formula; space group; method; result
alpha-zinc phosphide; No. 137; SevenNet-0 (machine-learned potential); unit cell volume (40 atoms) 756.8 Å³
Ag8Ga6Sn; R-3; DFT-r2SCAN; "unit cell volume (hexagonal axes) 842.4 Å³; number of atoms in the cell 45; volume per atom 18.72 Å³"
rhombohedral IrZnP2; No. 160; DFT-PBEsol; "unit cell volume (hexagonal axes) 223.0 Å³; number of formula units Z 3"
CuAlCr2Se6; R3; MACE-MPA-0 (machine-learned potential); "unit cell volume (hexagonal axes) 611.3 Å³; number of formula units Z 3"
monoclinic AuCoIr10; No. 12; DFT-r2SCAN; "unit cell volume 342.2 Å³; number of formula units Z 2"
tetragonal AuCuSr4; No. 123; DFT-PBEsol; unit cell volume (Z = 1) 211.7 Å³
Ga3B3As4Sb2; P3m1; DFT-PBEsol; "unit cell volume 234.3 Å³; number of formula units Z 1"
tetragonal LiBSiO4; No. 82; DFT-r2SCAN; "unit cell volume 131.6 Å³; number of atoms in the cell 14; volume per atom 9.403 Å³"
monoclinic Ta3HfO8; No. 12; PET-OMat-S (machine-learned potential); "unit cell volume 292.5 Å³; number of atoms in the cell 24"
hexagonal BaLi5; No. 191; DFT-r2SCAN; "unit cell volume (Z = 1) 179.3 Å³; volume per atom 29.88 Å³"
trigonal Li2B2O3F2; No. 150; rev-vdW-DF2; unit cell volume (Z = 1) 100.2 Å³
cubic Hg4Tm3Dy; No. 229; DFT-r2SCAN; "unit cell volume (Z = 2) 389.6 Å³; volume per atom 24.35 Å³"
monoclinic Pb2Na2S3; No. 12; r²SCAN+rVV10+SOC; "unit cell volume (14 atoms) 391.1 Å³; volume per atom 27.93 Å³"
Li2Zn2AsP; Cm; DFT-PBEsol; "unit cell volume 370.8 Å³; number of atoms in the cell 24"
hexagonal Ni2Au3Ba; No. 191; DFT-r2SCAN; "unit cell volume 114.5 Å³; number of atoms in the cell 6; volume per atom 19.08 Å³"
triclinic Bi8Sn3; No. 2; r²SCAN+rVV10; "unit cell volume 347.8 Å³; number of atoms in the cell 11; volume per atom 31.62 Å³"